We ran r2SCAN+rVV10 on C3H6ClNO (P21/c) and found that its E_form is -0.4 eV per atom.